DFT-r2SCAN gives Fe3Co4Ge2 [P-3m1] a vibrational entropy (50 K) of 9.9 J/(mol K), a vibrational entropy (100 K) of 57.6 J/(mol K), a vibrational entropy (200 K) of 162.9 J/(mol K), a vibrational entropy (298 K) of 241.2 J/(mol K), a vibrational entropy (600 K) of 391.5 J/(mol K) and a vibrational entropy (1000 K) of 504.0 J/(mol K).